{"compound": "TlWSbO6", "space_group": "Ima2", "method": "r2SCAN", "magnitude of C_Q(Sb) [MHz]": 57.8, "highest zero-field quadrupole resonance frequency of the Sb nuclei [MHz]": 16.8}